## Sc5HfZn6 (Cmmm)
PET-OMat-S (machine-learned potential) results
unit cell volume: 448.3 Å³
number of formula units Z: 2